Calculated properties

compound & space group & functional & result \\
\hline
C18H4F4N4S4 & P-1 & r2SCAN+rVV10 & volume of the unit cell 401.1 Å³; number of atoms in the cell 34; volume per atom 11.80 Å³ \\
Ruddlesden–Popper Sr3Ti2O7 & - & DFT-PBEsol & volume of the unit cell (Z = 2) 305.3 Å³; volume per atom 12.72 Å³ \\
YRhOsS5 & C2/m & r2SCAN+rVV10 & volume of the unit cell 552.0 Å³; number of atoms in the cell 32 \\
Ge3C4 & R3m & PET-OMat-S (machine-learned potential) & volume of the unit cell (hexagonal axes, Z = 6) 501.7 Å³ \\
Ga2NAs & P3m1 & RPBE & volume of the unit cell 71.56 Å³; number of formula units Z 1 \\
Li2LaAlS4 & I-42m & DFT (r2SCAN) & volume of the unit cell (Z = 2) 319.7 Å³ \\
WMoS2Se2 & P-6m2 & r2SCAN+D3(BJ) & volume of the unit cell 114.9 Å³; number of formula units Z 1 \\
ZrTeS4 & P2/m & vdW-DF-cx & volume of the unit cell 138.5 Å³; number of atoms in the cell 6 \\